{"formula": "monoclinic CaLa2ScTe4", "sg": "P2/m", "xc": "r2SCAN+rVV10", "single-crystal elastic constant C44 [GPa]": 47.3, "single-crystal elastic constant C55 [GPa]": 46.7, "single-crystal elastic constant C66 [GPa]": 32.1, "single-crystal elastic constant C15 [GPa]": -21.6, "single-crystal elastic constant C25 [GPa]": 23.0, "single-crystal elastic constant C35 [GPa]": -0.2}
{"formula": "CrTeS", "sg": "P3m1", "xc": "r2SCAN+rVV10", "computed band gap with SOC [eV]": 0.00}
{"formula": "rhombohedral YAl(BO3)2", "sg": "R-3", "xc": "r2SCAN+U", "magnetization M [μB/atom]": 0.00}
{"formula": "orthorhombic TbMnSi", "sg": "Pnma", "xc": "r2SCAN meta-GGA", "per-atom electron population of the occupied Tb(5d) states": 2.3, "band center ε_5d − E_F of occupied Tb states [eV]": -2.27, "per-atom electron population of the occupied Mn(3d) states": 5.5, "band center ε_3d − E_F of occupied Mn states [eV]": -3.07, "per-atom electron population of the occupied Si(3p) states": 3.3, "band center ε_3p − E_F of occupied Si states [eV]": -2.66}